Crystal	Symmetry	Method	Remark	ΔE_mix vs. P4/mmm ScPt2Ag and P4/mmm ScCo2Ag [meV/atom]
Sc2CoPt3Ag2	Fmmm, No. 69	DFT (r2SCAN)	doubtful: the cell and its end members may not have kept one structure	18.26